First-principles data

| Formula | Space group | Functional | Wavelength of the reflectance dip [nm] | dip reflectance [%] |
|---|---|---|---|---|
| Y$_{2}$HfPt$_{2}$ | P4/mbm, #127 | r²SCAN | 400 | 39 |
| Sr$_{2}$AgIn$_{4}$Ga$_{3}$ | P$\bar{4}$m2, #115 | r²SCAN | 470 | 58 |
| Ba3Ni2Sn7 | Cmmm | r²SCAN | 570 | 49 |
| La2MgZn4Si3 | P-4m2 | r²SCAN | 650 | 50 |
| SrScGa$_{4}$ | P6/mmm, #191 | r²SCAN | 420 | 41 |
| EuRuOsP$_{2}$ | I$\bar{4}$m2, #119 | r²SCAN | 460 | 40 |
| Y3Ru2Sn | P4/mmm | r²SCAN | 530 | 46 |
| Ti2TaPd | P4/mmm | r²SCAN | 410 | 45 |
| TiRhAl | P-62m | r²SCAN | 630 | 53 |
| Mg$_{2}$PdCu | P4/mmm, #123 | r²SCAN | 530 | 60 |
| Y$_{6}$BSe$_{3}$S$_{2}$ | C2/m, #12 | r²SCAN | 500 | 19 |
| Rh$_{2}$InSn | P4/mmm, #123 | r²SCAN | 700 | 47 |
| Ca$_{2}$NiCu$_{3}$Sn$_{4}$ | P$\bar{4}$m2, #115 | r²SCAN | 530 | 41 |
| CaPt3As | I4mm | r²SCAN | 520 | 46 |
| Co$_{5}$Si | Cmmm, #65 | r²SCAN | 480 | 49 |
| LaAuGa$_{3}$ | Cmcm, #63 | r²SCAN | 460 | 53 |